Simulation summary

## rhombohedral CoFe<sub>2</sub>(PO<sub>4</sub>)<sub>3</sub> (space group R-3c, no. 167)
r2SCAN+U results
Co 3d orbital occupancy per atom: 6.8
occupied Co 3d band center relative to the valence band maximum: -4.98 eV
Fe 3d orbital occupancy per atom: 5.6
occupied Fe 3d band center relative to the valence band maximum: -5.52 eV
P 3p orbital occupancy per atom: 1.0
occupied P 3p band center relative to the valence band maximum: -5.14 eV

## TcAcBaN4 (space group #11)
r²SCAN results
Ba 5p orbital occupancy per atom: 5.9
occupied Ba 5p band center relative to the valence band maximum: -11.74 eV
Ac 6d orbital occupancy per atom: 1.4
occupied Ac 6d band center relative to the valence band maximum: -2.15 eV
Ac 5f orbital occupancy per atom: 0.4
occupied Ac 5f band center relative to the valence band maximum: -1.61 eV

## orthorhombic Sc<sub>4</sub>AuGeC (space group Cmcm, no. 63)
r²SCAN results
Sc 3d orbital occupancy per atom: 1.8
scandium 3d band centre (filled states only, Fermi level at zero): -1.98 eV
Au 5d orbital occupancy per atom: 9.6
gold 5d band centre (filled states only, Fermi level at zero): -4.90 eV
Ge 4s orbital occupancy per atom: 1.5
germanium 4s band centre (filled states only, Fermi level at zero): -8.31 eV

## orthorhombic CrGeTe<sub>4</sub> (space group Imma, no. 74)
r2SCAN+rVV10 results
Cr 3d orbital occupancy per atom: 4.9
chromium 3d band centre (filled states only, Fermi level at zero): -1.98 eV
Ge 4s orbital occupancy per atom: 1.6
germanium 4s band centre (filled states only, Fermi level at zero): -8.43 eV
Ge 4p orbital occupancy per atom: 2.4
Te 5s orbital occupancy per atom: 1.8

## tetragonal Cu<sub>12</sub>GeSi<sub>3</sub> (space group P4/mmm, no. 123)
r²SCAN results
Cu 3d orbital occupancy per atom: 9.7
copper 3d band centre (filled states only, Fermi level at zero): -3.65 eV
Ge 4s orbital occupancy per atom: 1.6
germanium 4s band centre (filled states only, Fermi level at zero): -9.12 eV
Ge 4p orbital occupancy per atom: 3.4
germanium 4p band centre (filled states only, Fermi level at zero): -4.32 eV

## half-Heusler TiCoAs (space group F-43m, no. 216)
r²SCAN results
Ti 3d orbital occupancy per atom: 2.9
occupied Ti 3d band center relative to the valence band maximum: -1.63 eV
Co 3d orbital occupancy per atom: 8.0
occupied Co 3d band center relative to the valence band maximum: -1.45 eV
As 4s orbital occupancy per atom: 1.6
occupied As 4s band center relative to the valence band maximum: -11.51 eV

## monoclinic LaTaO<sub>4</sub> (space group C2/c, no. 15)
r²SCAN results
La 5d orbital occupancy per atom: 1.1
occupied La 5d band center relative to the valence band maximum: -2.64 eV
La 4f orbital occupancy per atom: 0.2
occupied La 4f band center relative to the valence band maximum: -1.63 eV
Ta 5d orbital occupancy per atom: 2.4
occupied Ta 5d band center relative to the valence band maximum: -3.22 eV

## Ba2Pt3CuGa4 (space group P-4m2)
r²SCAN results
Ba 5p orbital occupancy per atom: 5.9
barium 5p band centre (filled states only, Fermi level at zero): -13.29 eV
Pt 5d orbital occupancy per atom: 9.1
platinum 5d band centre (filled states only, Fermi level at zero): -3.32 eV
Cu 3d orbital occupancy per atom: 9.7
copper 3d band centre (filled states only, Fermi level at zero): -3.10 eV

## LaAg3In2 (space group C2/m)
r²SCAN results
In 5s orbital occupancy per atom: 1.3
indium 5s band centre (filled states only, Fermi level at zero): -5.76 eV
In 5p orbital occupancy per atom: 2.4
indium 5p band centre (filled states only, Fermi level at zero): -2.45 eV

## BaNi5Ga3 (space group Cmcm)
r²SCAN results
Ga 4p orbital occupancy per atom: 2.5
gallium 4p band centre (filled states only, Fermi level at zero): -2.99 eV

## cubic RhPtAs (space group F-43m, no. 216)
r²SCAN results
Rh 4d orbital occupancy per atom: 8.3
rhodium 4d band centre (filled states only, Fermi level at zero): -3.15 eV
Pt 5d orbital occupancy per atom: 8.9
platinum 5d band centre (filled states only, Fermi level at zero): -4.40 eV
As 4s orbital occupancy per atom: 1.6
arsenic 4s band centre (filled states only, Fermi level at zero): -13.41 eV

## UY3Li4Te8 (space group #166)
r2SCAN+rVV10 results
Te 5p orbital occupancy per atom: 4.8
occupied Te 5p band center relative to the valence band maximum: -2.97 eV

## perovskite SmRhO<sub>3</sub>
r²SCAN results
Sm 5d orbital occupancy per atom: 1.2
occupied Sm 5d band center relative to the valence band maximum: -4.49 eV
Rh 4d orbital occupancy per atom: 7.3
occupied Rh 4d band center relative to the valence band maximum: -2.75 eV
O 2p orbital occupancy per atom: 4.9
occupied O 2p band center relative to the valence band maximum: -4.06 eV

## BaCu2(AsO4)2 (space group P21/c)
r²SCAN results
As 4p orbital occupancy per atom: 1.2
occupied As 4p band center relative to the valence band maximum: -5.43 eV
O 2p orbital occupancy per atom: 5.1
occupied O 2p band center relative to the valence band maximum: -3.23 eV

## C2H8INS (space group P21/c)
r2SCAN+rVV10 results
S 3p orbital occupancy per atom: 4.3
occupied S 3p band center relative to the valence band maximum: -2.60 eV
I 5p orbital occupancy per atom: 5.7
occupied I 5p band center relative to the valence band maximum: -0.68 eV

## orthorhombic EuNi<sub>5</sub>P<sub>3</sub> (space group Cmcm, no. 63)
r²SCAN results
Eu 5d orbital occupancy per atom: 2.0
Eu 4f orbital occupancy per atom: 6.8
europium 4f band centre (filled states only, Fermi level at zero): -0.42 eV
Ni 3d orbital occupancy per atom: 8.8
nickel 3d band centre (filled states only, Fermi level at zero): -2.49 eV
P 3p orbital occupancy per atom: 3.8